Calculated properties

formula  space group  theory  remark  result
LuRb3Ge3O9  Pna21  r2SCAN  -  net moment 0.00 μB/formula unit
Mg2CaSb2  P-3m1  r2SCAN  -  total magnetic moment 0.00 μB/formula unit
beryllium tungstate  I41/amd  PBE  -  total magnetic moment per formula unit 0.00 μB
MoHgLiO4  P-1  r2SCAN  -  total spin moment 0.00 μB/formula unit
Be13Ba  Fm-3c  PBEsol  -  total spin moment 0.00 μB/formula unit
NiHf2  I4/mcm  PBE  -  magnetic moment 0.00 μB per formula unit
Fe2OF3  C2/m  r²SCAN+U  -  magnetic moment 1.00 μB/formula unit
Tl2PdAs2Se6  P-3  r²SCAN+rVV10  -  magnetic moment per formula unit 0.00 μB
PtCoFe2  Pmmm  TPSS  another spin order may be lower  net moment per formula unit 7.35 μB
MnHf2Ba3O9  P-3m1  rMS-RPBEl  other calculations of this phase find no net moment  magnetic moment per formula unit 3.0 μB
InMn2W  P4/mmm  LDA  another spin order may be lower  net magnetic moment 0.74 μB per formula unit
lutetium oxyselenide  P-3m1  r²SCAN+rVV10  -  magnetic moment 0.00 μB per formula unit
ErCsS2  R-3m  PBEsol  other calculations of this phase find no net moment  magnetic moment 3.00 μB per formula unit
U2WC3  P-3m1  r2SCAN  -  magnetic moment 0.00 μB per formula unit
Pd3YbB  Pm-3m  r2SCAN  -  total magnetic moment 0.00 μB per formula unit
HgCd4Te5  R3m  HSE06+D3  -  total magnetic moment per formula unit 0.00 μB
tetradymite-type Hf2PTe2  -  r2SCAN  -  magnetic moment 0.00 μB per formula unit
Ni2Ca  P6/mmm  r2SCAN  -  total spin moment per formula unit 0.00 μB
Os3ReSi3As  R3  r²SCAN+rVV10  -  magnetic moment 0.00 μB/formula unit
Ga3Ti5  I4/mcm  r2SCAN  the magnetic order is undecided  total spin moment 0.00 μB/formula unit
MnRu2Nb  Fm-3m  PBE  other calculations of this phase find no net moment  total magnetic moment 4.10 μB/formula unit
ScTl2LiCl6  Fm-3m  r²SCAN+rVV10  -  net moment per formula unit 0.00 μB
BiBaF6  C2  r²SCAN+rVV10  -  magnetic moment 0.00 μB/formula unit
Bi2Pd2Cs  I4/mmm  r²SCAN+rVV10  -  total magnetic moment per formula unit 0.00 Bohr magnetons